Within r2SCAN, the (110) surface of LaNi4Rh (Cmmm) (ending in half a plane of LaNi over Ni) is found to have a Ni magnetic moment (topmost sites, within atomic spheres) of 0.76 μB and a Rh magnetic moment (topmost sites, within atomic spheres) of 0.41 μB. Within HSE06, the (001) surface of AgPdRhO4 (Imma) (ending in half a plane of Ag over 2 O, from the bulk band edges) is found to have an E_vac − E_CBM of 4.43 eV. Within HSE06, C₂₂H₃₀N₁₂NiO₈ (P1̄) is found to have a calculated band gap of 4.13 eV. PbTl₂GeBr₆ (P2₁/c) was studied in r²SCAN+rVV10, where its number of electrons in occupied 4s states per Ge atom equals 1.9, its occupied Ge 4s band center relative to the valence band maximum equals -6.64 eV, its number of electrons in occupied 4p states per Ge atom equals 1.6, its number of electrons in occupied 4p states per Br atom equals 5.3 and its occupied Br 4p band center relative to the valence band maximum equals -2.57 eV. Within r2SCAN, IrPTe (P213) is found to have a maximum longitudinal piezoelectric coefficient e33* of 0.19 C m⁻², an effective d33 along the optimum direction of 1.0 pC/N, a max. shear d coefficient of 1.8 pC/N, a hydrostatic charge coefficient dh (absolute value) of 0.0 pC/N, a longitudinal piezoelectric g constant maximised over direction of 5.5 mV m/N and a maximum thickness-mode electromechanical coupling coefficient k_t² of 0.1 %. corundum-type In2O3 (R-3c) was studied in r²SCAN's bands fitted to HSE06's (with spin-orbit coupling), where its Eg of the adopted band structure in HSE06 with spin-orbit interaction equals 2.78 eV. Within r²SCAN with HSE06 band edges, a missing O atom in MoTmO₄F (C2/m) (Wyckoff position 8j (0.21, 0.31, 0.16)) (remark: further charges may be stable) is found to have a number of unpaired electrons in the +2 charge state of 0.00, a number of unpaired electrons in the +1 charge state of 1, a number of unpaired electrons in the 0 charge state of 0.00 and a number of unpaired electrons in the -1 charge state of 1. Within r2SCAN, BaYZn4 (P6/mmm) is found to have a wavelength of the reflectance dip of 430 nm and a reflectance R(λ_dip) of 38 %. Within BEEF-vdW, VLiTe₂ (P6₃/mmc) (+1% biaxial strain parallel to (0001)) is found to have an atomic volume of 22.2 Å³/atom. RbCuTe (P63/mmc) was studied in r2SCAN, where its enthalpy of formation equals -0.69 eV/atom. technetium(VI) oxide (TcO₃) (Pm3̄m) was studied in r2SCAN, where its enthalpy of formation equals -1.45 eV/atom. C₁₁H₁₀MoNO₄Pt (P1̄) was studied in r²SCAN+rVV10, where its hole mass 18° off [11̄1̄] equals 16 m_e, its hole mass 22° off [101] equals 32 m_e and its hole mass 11° off [111̄] equals 47 m_e. Within r2SCAN, Sr5Ag (P4/mmm) (+1% biaxial strain in the (100) plane) is found to have an atomic volume of 47.3 Å³/atom. Ga₂ZnGd₉ (Cmmm) was studied in SevenNet-0 (machine-learned potential), where its enthalpy of formation equals -0.27 eV/atom. Pm-3m Ti3AlC(100) on Pbam PbZrO3(001) was studied in r²SCAN+rVV10, where its minimum interfacial distance equals 1.95 Å and its interface dipole potential step ΔV equals 1.74 eV. Bi₂Mg₂S₄IBr (Cm) was studied in r²SCANh, where its atomic volume equals 25.0 Å³/atom. alpha-V2O5 (Pmmn) (at 300 K) was studied in r²SCAN+rVV10, where its median mean free path (MFP) of heat-conducting phonons equals 15 nm, its median heat-carrier speed equals 3.3 km s⁻¹ and its median phonon lifetime (heat-carrying modes) equals 4.6 ps. Within r2SCAN, Pd₃HfSc₂Ge₃ (Amm2) is found to have a Re εr at 633 nm wavelength of 5.1 and an imaginary permittivity ε″ at 633 nm of 19. Within r²SCAN+rVV10, B2 thallium monochloride is found to have a Pugh's ratio B/G of 2.40, a speed of longitudinal sound waves of 2.61 km s⁻¹, a vt of 1.35 km s⁻¹, a mean acoustic wave velocity of 1.51 km s⁻¹, a Debye temperature TD of 149 K and a lower limit of lattice thermal conductivity of 0.33 W m-1 K-1. Experimentally, it has a longitudinal speed of sound of 2.271 km/s (CsCl type, 298 K, Hill average from single-crystal constants, ultrasonic pulse), a transverse speed of sound of 1.159 km/s (CsCl type, 298 K, Hill average from single-crystal constants, ultrasonic pulse) and a Debye temperature of 125.6 K (CsCl type, 300 K, from elastic constants, Hill average from single-crystal constants). Valence-band holes in SnHfSr₂O₆ (P2₁/c) was studied in HSE06 + spin-orbit coupling, where its thermopower at 900 K for a doping level of 1e+18 cm⁻³ equals 882 μV K⁻¹, its thermopower at 900 K for a doping level of 1e+19 cm⁻³ equals 684 μV K⁻¹, its thermopower at 900 K for a doping level of 1e+20 cm⁻³ equals 486 μV K⁻¹ and its thermopower at 900 K for a doping level of 1e+21 cm⁻³ equals 289 μV K⁻¹. AlInSc₂N₄ (Cmmm) was studied in r2SCAN, where its hole effective mass mh* harmonically averaged over directions equals 0.348 m_e. AgRh₂La₂ (P2/m) (-1.2% biaxial strain parallel to (001)) was studied in PBEsol (remark: doubtful: it relaxed to a cell whose proportions differ from the given one's by over 8%), where its lowest q = 0 optical phonon frequency ν_opt (minus sign if imaginary) equals 48.20 cm-1. Within r2SCAN, Ga₂AgTb (Cmcm) (remark: 4f moments left out) is found to have a magnetization M of 0.00 μB/atom. Within r²SCAN+rVV10 and r²SCAN, GeAs₂Te₄ (R3̄m) is found to have an average electronic contribution to the dielectric constant of 65.56.